{"compound": "orthorhombic OsFeO4", "space_group": "P2_12_12", "system": "couplings: orders-hse06, transition: Néel, kelvin: 300", "method": "UppASD on a fit to orders in HSE06", "highest magnon frequency at 300 K [THz]": 50.7, "Néel temperature TN adopted in atomistic spin dynamics (ASD) [K]": 1198}